Zn4S3Te in P-4m2 / Stillinger-Weber (force field) / volume of the unit cell: 176.9 Å³ / number of atoms in the cell: 8
C13H16O3Si in Cc, monoclinic / r2SCAN+rVV10 / volume of the conventional unit cell (Z = 4): 1217 Å³ / volume per atom: 9.220 Å³
GaGe2Sb in I-42d, tetragonal / PET-OMat-S (machine-learned potential) / unit cell volume: 435.6 Å³ / number of atoms in the cell: 16 / volume per atom: 27.23 Å³
Rh3Cu5 in Cmmm, orthorhombic / SevenNet-l3i5 (machine-learned potential) / unit cell volume (Z = 2): 207.6 Å³